Calculated properties

r²SCAN+rVV10 run on In2SiS3 (space group P-1, triclinic) finished: mean phonon frequency (In) = 60 cm-1, mean phonon frequency (Si) = 384 cm-1, mean phonon frequency (S) = 227 cm-1
r²SCAN+rVV10 run on FrBi2S4 (space group P-1) finished: volume = 30 Å³ per atom
r²SCAN+rVV10 run on Ba2MgGa2As4 (space group C2/m, monoclinic) finished: bulk over shear modulus = 1.77, longitudinal sound speed = 4.01 km/s, transverse sound speed = 2.27 km/s, mean sound speed = 2.53 km/s, Debye temperature = 256 K, minimum lattice thermal conductivity = 0.55 W/(m K)
DFT-PBEsol run on Ta4Ni3 (space group P6/mmm, hexagonal) finished: volume = 14 Å³ per atom
DFT-r2SCAN run on Rh7B3 (space group P63mc, hexagonal) finished: plasma frequency = 2.48 eV, rms Fermi velocity = 1.68 ×10⁵ m/s, resistivity times mean free path = 14.5 ×10⁻¹⁶ Ω m², lowest plasma frequency = 2.48 eV, highest plasma frequency = 2.48 eV, resistivity times mean free path along best axis = 14.0 ×10⁻¹⁶ Ω m²
DFT-HSE06 run on CuGa2SeS3 (space group P1, triclinic) finished: computed band gap = 0.4 eV
DFT-r2SCAN run on PaZrN3 (space group C2/m) finished: energy of formation = -1.8 eV per atom
DFT-r2SCAN run on KZnIn6 (space group P4/mmm, tetragonal) finished: mean Bader basin volume (K) = 22.2 Å³, mean Bader basin volume (Zn) = 19.7 Å³, mean Bader basin volume (In) = 30.0 Å³
DFT-r2SCAN run on FeNi (space group I41/amd, tetragonal) finished: energy of formation = -0.1 eV per atom
DFT-r2SCAN run on Hf2Zn2In (space group Cmmm) finished: computed band gap with spin-orbit coupling = 0.00 eV
DFT-r2SCAN run on Zr3Ir2Zn (space group P4/mmm) finished: width of hyperbolic range = 0.00 eV, mean interband ε2 from 800 to 2500 nm = 37
r²SCAN+rVV10 run on In2Te(111) slab (space group P4/nmm, tetragonal) finished: surface energy = 0.4 J/m²